Y3Mg11 (Immm) | r2SCAN | energy above the ground-state hull 60 meV per atom | crystal binding energy relative to isolated atoms 2.26 eV/atom | electronic density of states at the Fermi level N(E_F) 0.65 per eV per atom | unrenormalized Sommerfeld coefficient γ_0 21.4 mJ/(mol K²) | calculated density 2.50 g/cc
CrAm3N5 (I4/mcm) | r2SCAN | energy above the ground-state hull 0.0 meV per atom | crystal binding energy relative to isolated atoms 4.94 eV/atom | electronic density of states at the Fermi level N(E_F) 0.51 per eV per atom | unrenormalized Sommerfeld coefficient γ_0 10.80 mJ/(mol K²) | calculated density 11.91 g/cc | formation energy with SOC -1.192 eV/atom
Sc3PtN (Pm-3m) | r2SCAN | energy above the ground-state hull 93 meV per atom | crystal binding energy relative to isolated atoms 5.92 eV/atom | electronic density of states at the Fermi level N(E_F) 0.60 per eV per atom | unrenormalized Sommerfeld coefficient γ_0 7.10 mJ/(mol K²) | calculated density 6.96 g/cc | formation energy with SOC -1.409 eV/atom
Sr3Zn8In3 (Immm) | r2SCAN | energy above the ground-state hull 85 meV per atom | crystal binding energy relative to isolated atoms 2.03 eV/atom | electronic density of states at the Fermi level N(E_F) 0.40 per eV per atom | unrenormalized Sommerfeld coefficient γ_0 13.3 mJ/(mol K²) | calculated density 6.11 g/cc
Ni15IrGe4 (P4/mmm) | r2SCAN | energy above the ground-state hull 28 meV per atom | crystal binding energy relative to isolated atoms 4.79 eV/atom | electronic density of states at the Fermi level N(E_F) 0.72 per eV per atom | unrenormalized Sommerfeld coefficient γ_0 33.8 mJ/(mol K²) | calculated density 10.13 g/cc | formation energy with SOC -0.172 eV/atom
CoIr2Te6 (C2/m) | r2SCAN | energy above the ground-state hull 12 meV per atom | crystal binding energy relative to isolated atoms 3.90 eV/atom | electronic density of states at the Fermi level N(E_F) 0.26 per eV per atom | unrenormalized Sommerfeld coefficient γ_0 5.49 mJ/(mol K²) | calculated density 9.44 g/cc | formation energy with SOC -0.260 eV/atom
K2AgPdF6 (Fm-3m) | r2SCAN | energy above the ground-state hull 13 meV per atom | crystal binding energy relative to isolated atoms 3.50 eV/atom | electronic density of states at the Fermi level N(E_F) 0.13 per eV per atom | unrenormalized Sommerfeld coefficient γ_0 3.1 mJ/(mol K²) | calculated density 4.24 g/cc
Ca6Mg3Ag (P21/m) | r2SCAN | energy above the ground-state hull 53 meV per atom | crystal binding energy relative to isolated atoms 2.13 eV/atom | electronic density of states at the Fermi level N(E_F) 0.88 per eV per atom | unrenormalized Sommerfeld coefficient γ_0 20.7 mJ/(mol K²) | calculated density 2.16 g/cc
LiTl3U2Se6 (C2/m) | r²SCAN+rVV10 | energy above the ground-state hull 0.0 meV per atom | crystal binding energy relative to isolated atoms 4.22 eV/atom | electronic density of states at the Fermi level N(E_F) 0.19 per eV per atom | unrenormalized Sommerfeld coefficient γ_0 5.3 mJ/(mol K²) | calculated density 7.66 g/cc | formation energy with SOC -1.116 eV/atom
Ti8Bi (I4/mmm) | r2SCAN | energy above the ground-state hull 28 meV per atom | crystal binding energy relative to isolated atoms 4.47 eV/atom | electronic density of states at the Fermi level N(E_F) 1.02 per eV per atom | unrenormalized Sommerfeld coefficient γ_0 21.60 mJ/(mol K²) | calculated density 6.05 g/cc | formation energy with SOC -0.043 eV/atom
HfCuIn (Cmcm) | r2SCAN | energy above the ground-state hull 58 meV per atom | crystal binding energy relative to isolated atoms 4.42 eV/atom | electronic density of states at the Fermi level N(E_F) 0.42 per eV per atom | unrenormalized Sommerfeld coefficient γ_0 3.00 mJ/(mol K²) | calculated density 11.06 g/cc | formation energy with SOC -0.200 eV/atom
La2ScIn2 (P4/mbm) | r2SCAN | energy above the ground-state hull 56 meV per atom | crystal binding energy relative to isolated atoms 3.84 eV/atom | electronic density of states at the Fermi level N(E_F) 0.56 per eV per atom | unrenormalized Sommerfeld coefficient γ_0 6.65 mJ/(mol K²) | calculated density 5.87 g/cc
MgNi6Sn6 (P6/mmm) | r2SCAN | energy above the ground-state hull 91 meV per atom | crystal binding energy relative to isolated atoms 3.92 eV/atom | electronic density of states at the Fermi level N(E_F) 0.50 per eV per atom | unrenormalized Sommerfeld coefficient γ_0 15.2 mJ/(mol K²) | calculated density 8.58 g/cc | formation energy with SOC -0.132 eV/atom
LaPt4Ga (P-6m2) | r2SCAN | energy above the ground-state hull 78 meV per atom | crystal binding energy relative to isolated atoms 5.82 eV/atom | electronic density of states at the Fermi level N(E_F) 0.46 per eV per atom | unrenormalized Sommerfeld coefficient γ_0 6.48 mJ/(mol K²) | calculated density 14.7 g/cc | formation energy with SOC -0.878 eV/atom
Sc12Fe6Sn (Im-3) | r2SCAN | energy above the ground-state hull 95 meV per atom | crystal binding energy relative to isolated atoms 4.28 eV/atom | electronic density of states at the Fermi level N(E_F) 0.85 per eV per atom | unrenormalized Sommerfeld coefficient γ_0 38.2 mJ/(mol K²) | calculated density 4.38 g/cc | formation energy with SOC -0.091 eV/atom
SrPtAl2 (Cmcm) | r2SCAN | energy above the ground-state hull 0.0 meV per atom | crystal binding energy relative to isolated atoms 4.55 eV/atom | electronic density of states at the Fermi level N(E_F) 0.45 per eV per atom | unrenormalized Sommerfeld coefficient γ_0 4.24 mJ/(mol K²) | calculated density 6.26 g/cc | formation energy with SOC -0.884 eV/atom
NiRhZnSn (F-43m) | r2SCAN | energy above the ground-state hull 95 meV per atom | crystal binding energy relative to isolated atoms 4.00 eV/atom | electronic density of states at the Fermi level N(E_F) 0.60 per eV per atom | unrenormalized Sommerfeld coefficient γ_0 5.72 mJ/(mol K²) | calculated density 10.01 g/cc | formation energy with SOC -0.290 eV/atom
Fe2Ni2Ir (C2/m) | r2SCAN | energy above the ground-state hull 76 meV per atom | crystal binding energy relative to isolated atoms 5.23 eV/atom | electronic density of states at the Fermi level N(E_F) 0.56 per eV per atom | unrenormalized Sommerfeld coefficient γ_0 6.55 mJ/(mol K²) | calculated density 11.61 g/cc | formation energy with SOC -0.083 eV/atom
Au6GaSi (P-1) | r2SCAN | energy above the ground-state hull 102 meV per atom | crystal binding energy relative to isolated atoms 3.47 eV/atom | electronic density of states at the Fermi level N(E_F) 0.34 per eV per atom | unrenormalized Sommerfeld coefficient γ_0 6.32 mJ/(mol K²) | calculated density 14.53 g/cc | formation energy with SOC 0.029 eV/atom
SmRu2CP (Cmcm) | r2SCAN | energy above the ground-state hull 0.0 meV per atom | electronic density of states at the Fermi level N(E_F) 0.30 per eV per atom | unrenormalized Sommerfeld coefficient γ_0 3.60 mJ/(mol K²) | calculated density 8.82 g/cc
GdTe2 (P4/nmm) | r²SCAN+rVV10 | energy above the ground-state hull 6 meV per atom | crystal binding energy relative to isolated atoms 4.49 eV/atom | electronic density of states at the Fermi level N(E_F) 0.20 per eV per atom | unrenormalized Sommerfeld coefficient γ_0 1.41 mJ/(mol K²) | calculated density 7.80 g/cc | formation energy with SOC -1.388 eV/atom
YPd4Sn (Pbam) | r2SCAN | energy above the ground-state hull 50 meV per atom | crystal binding energy relative to isolated atoms 4.68 eV/atom | electronic density of states at the Fermi level N(E_F) 0.47 per eV per atom | unrenormalized Sommerfeld coefficient γ_0 6.72 mJ/(mol K²) | calculated density 9.50 g/cc | formation energy with SOC -0.717 eV/atom
Y3RuB7 (Cmcm) | r2SCAN | energy above the ground-state hull 0.0 meV per atom | crystal binding energy relative to isolated atoms 6.33 eV/atom | electronic density of states at the Fermi level N(E_F) 0.22 per eV per atom | unrenormalized Sommerfeld coefficient γ_0 5.7 mJ/(mol K²) | calculated density 5.70 g/cc
LaGe5 (Immm) | r2SCAN | energy above the ground-state hull 117 meV per atom | crystal binding energy relative to isolated atoms 4.15 eV/atom | electronic density of states at the Fermi level N(E_F) 0.43 per eV per atom | unrenormalized Sommerfeld coefficient γ_0 6.06 mJ/(mol K²) | calculated density 6.56 g/cc
Mg3Pd6Cu (P21/m) | r2SCAN | energy above the ground-state hull 32 meV per atom | crystal binding energy relative to isolated atoms 3.87 eV/atom | electronic density of states at the Fermi level N(E_F) 0.24 per eV per atom | unrenormalized Sommerfeld coefficient γ_0 5.7 mJ/(mol K²) | calculated density 8.59 g/cc
Nd3Pt7Sb4 (C2/m) | r2SCAN (remark: 4f levels left out) | energy above the ground-state hull 19 meV per atom | electronic density of states at the Fermi level N(E_F) 0.45 per eV per atom | unrenormalized Sommerfeld coefficient γ_0 15.0 mJ/(mol K²) | calculated density 12.97 g/cc | formation energy with SOC -0.932 eV/atom
PdCuAg4 (C2/m) | r2SCAN | energy above the ground-state hull 64 meV per atom | crystal binding energy relative to isolated atoms 3.24 eV/atom | electronic density of states at the Fermi level N(E_F) 0.28 per eV per atom | unrenormalized Sommerfeld coefficient γ_0 3.96 mJ/(mol K²) | calculated density 10.45 g/cc
Zr3Mn2Au (P4/mmm) | r2SCAN | energy above the ground-state hull 96 meV per atom | crystal binding energy relative to isolated atoms 4.71 eV/atom | electronic density of states at the Fermi level N(E_F) 0.70 per eV per atom | unrenormalized Sommerfeld coefficient γ_0 9.90 mJ/(mol K²) | calculated density 8.34 g/cc | formation energy with SOC -0.226 eV/atom
SrLaMnO4 (I4mm) | r²SCAN+U | energy above the ground-state hull 1 meV per atom | electronic density of states at the Fermi level N(E_F) 0.14 per eV per atom | unrenormalized Sommerfeld coefficient γ_0 2.38 mJ/(mol K²) | calculated density 6.07 g/cc
Y6GaSe3S2 (C2/m) | r2SCAN | energy above the ground-state hull 1 meV per atom | crystal binding energy relative to isolated atoms 5.36 eV/atom | electronic density of states at the Fermi level N(E_F) 0.35 per eV per atom | unrenormalized Sommerfeld coefficient γ_0 10.0 mJ/(mol K²) | calculated density 5.33 g/cc
LaPd2Pt3 (P6/mmm) | r2SCAN | energy above the ground-state hull 0.0 meV per atom | crystal binding energy relative to isolated atoms 5.64 eV/atom | electronic density of states at the Fermi level N(E_F) 0.74 per eV per atom | unrenormalized Sommerfeld coefficient γ_0 10.50 mJ/(mol K²) | calculated density 14.02 g/cc | formation energy with SOC -0.763 eV/atom
La6CoIr (R-3) | r2SCAN | energy above the ground-state hull 64 meV per atom | crystal binding energy relative to isolated atoms 4.66 eV/atom | electronic density of states at the Fermi level N(E_F) 0.87 per eV per atom | unrenormalized Sommerfeld coefficient γ_0 16.48 mJ/(mol K²) | calculated density 6.57 g/cc | formation energy with SOC -0.223 eV/atom